Computed values

[PBEsol+D3(BJ)] In6P4AsSb [#156] (remark: doubtful: it includes the strain energy of another functional's geometry): formation energy = -0.08 eV per atom
[r²SCAN] HfPd2Au4 [#12]: formation energy = -0.45 eV per atom